First-principles data

Formula & Space group & System & observed & Method & Remark & Result \\
\hline
SrSnF6 (strontium tin fluoride) & R-3, rhombohedral & - & - & r2SCAN & - & average electron effective mass 0.74 m_0 \\
hexagonal Fe3Sn & - & biaxially strained by +1.2% in the (0001) plane & - & MACE-MPA-0 (machine-learned potential) & - & lowest zone-centre optic mode frequency (negative when imaginary) 67.76 1/cm \\
V-W-Ru compound V2W3Ru & I4_1/amd, tetragonal & - & - & r2SCAN & metallic, and in good metals electrons carry most of the heat & ratio of bulk to shear moduli (K/G) 2.23; longitudinal acoustic velocity 5.61 km/s; transverse elastic wave velocity vt 2.97 km/s; vm 3.32 km/s; Debye temperature 404 K; minimum lattice thermal conductivity 1.1 W m-1 K-1 \\
Ca4Se3 (calcium selenide) & R-3m, rhombohedral & biaxially strained by +1.5% in the (11-20) plane & - & r2SCAN & - & lattice parameter c 41.43 Å; density 3.167 g/cm3; mean nearest-neighbour distance 2.968 Å; shortest Se nearest-neighbour distance 2.965 Å; maximum distance from Se to its first-shell neighbors 3.001 Å; ε⊥ (normal to the (11-20) plane) -0.832 % \\
Ba-Mg-Pd-Ga compound BaMgPdGa & R3m, rhombohedral & - & - & r2SCAN & - & L* 81; color coordinate a* -8; CIE 1976 b* coordinate 30; CIELAB chroma 31 \\
Cs3PmNb2O8 (cesium promethium niobium oxide) & P-3m1, trigonal & - & - & r²SCAN shifted to the HSE06 gap & 4f levels left out & direct optical absorption onset E_onset at 1 μm⁻¹ 5.96 eV; calculated onset energy in excess of the band gap Eg 0.10 eV; direct optical absorption onset E_onset at 10 μm⁻¹ 6.38 eV; absorption coefficient at 589 nm from direct transitions 0.00 per μm; ideal solar conversion efficiency of a 0.5 micron thick PV cell without phonon-assisted absorption 0.0 % \\
CdO & P63/mmc & (0001) surface & CdO (Fm-3m): mean surface energy 0.5 J/m² (rough surface enthalpy from heat of dissolution of powder, heat of solution calorimetry) & r2SCAN & - & surface formation energy 0.64 J/m^2 \\
ZnAl2Se3S & P1, triclinic & - & - & r2SCAN & signs depend on the cell's orientation & second-order nonlinear coefficient d14 -12.2 pm/V; second-order nonlinear coefficient d31 1.70 pm/V; second-order nonlinear coefficient d23 -1.31 pm/V; second-order nonlinear coefficient d32 -1.04 pm/V; second-order nonlinear coefficient d33 -0.97 pm/V; second-order nonlinear coefficient d22 -0.78 pm/V \\
La-Cu-In compound La3Cu2In3 & C2/m, monoclinic & - & - & r2SCAN & - & E_form -0.47 eV per atom \\
MgCr2Se4 (magnesium chromium selenide) & Fd-3m, cubic & (111) surface & - & r2SCAN & - & surface formation energy 0.87 J/m^2 \\
ZrSi (001) [Cmcm] on Cu3Sn (100) [Pmmn] & - & - & - & r²SCAN+rVV10 & - & ideal work of separation (W_sep) 2.47 J/m^2; smallest cross-interface atomic separation 2.30 Å; work function difference (ZrSi minus Cu3Sn) -1.19 eV \\
Nb2BAs & P6_3/mmc, hexagonal & - & - & r2SCAN & - & absolute value of the nuclear quadrupole coupling constant of boron 0.059 MHz; highest zero-field quadrupole resonance frequency of the B nuclei 0.030 MHz; EFG Vzz (As) -3.95 ×10²¹ V/m²; asymmetry parameter η of the As EFG tensor 0.00; absolute value of the nuclear quadrupole coupling constant of arsenic 29.7 MHz; highest zero-field quadrupole resonance frequency of the As nuclei 14.8 MHz \\